DFT results

Within r2SCAN, Na2Cu7O2(SeO3)4Cl4 (P-1) is found to have a first-neighbor distance r(Se–O) of 1.69 Å, a first-neighbor distance r(Cu–O) of 1.90 Å, a first-neighbor distance r(Cu–Cl) of 2.28 Å and a first-neighbor distance r(Na–O) of 2.28 Å.

Within r2SCAN, Hf2Fe5B4 (Fmmm) is found to have a bulk resistivity times mean free path along the axis where the product is largest of 23.3 ×10⁻¹⁶ Ω m² and a spin polarisation of the current of -21 %.

B20 RuGe (P213) (uniaxially strained by +1% along [111]) was studied in PET-OMat-S (machine-learned potential), where its average volume per atom equals 14.7 Å^3/atom.

Within r2SCAN, Ag2SnGeTe4 (Fmm2) is found to have a unit cell dimension a of 8.610 Å, a unit-cell parameter b of 10.25 Å, a unit-cell edge length c of 11.82 Å, a ρ_calc of 5.840 g/cm^3 and a mean nearest-neighbor separation of 2.712 Å.